DFT results

Sr5OSe4 [I4/mmm], at 1 GPa by PBEsol -> lowest Γ-point phonon frequency excluding acoustic modes (imaginary reported as negative) -137.8 1/cm
SrZrPt₂ [P4/mmm, No. 123] by PET-OMat-S (machine-learned potential) -> lowest Γ-point phonon frequency excluding acoustic modes (imaginary reported as negative) 68.87 1/cm
Ga₆Se₅S [P3m1, No. 156], P = 6 GPa by rVV10 -> lowest Γ-point phonon frequency excluding acoustic modes (imaginary reported as negative) 29.15 1/cm
Co₂NiAl [P4/mmm, No. 123] by HSE06 -> lowest Γ-point phonon frequency excluding acoustic modes (imaginary reported as negative) 174.9 1/cm
TaW₃Ni₂ [Fmm2, No. 42] by PBEsol -> lowest Γ-point phonon frequency excluding acoustic modes (imaginary reported as negative) 74.85 1/cm
alpha-CuGaO₂, P = 5 GPa by PBEsol -> lowest Γ-point phonon frequency excluding acoustic modes (imaginary reported as negative) 129.3 1/cm, average high-frequency dielectric constant 6.100, orientationally averaged refractive index in the long-wavelength limit 2.470, birefringence Δn (ne − no) -0.325
C [Fd3̄m, No. 227], +3.38% [001]/[110] shear strain by GFN1-xTB (tight binding) -> lowest Γ-point phonon frequency excluding acoustic modes (imaginary reported as negative) 1286 1/cm
infinite-layer CaCuO₂, -1.5% axial strain in the [110] direction by LDA -> lowest Γ-point phonon frequency excluding acoustic modes (imaginary reported as negative) 147.7 1/cm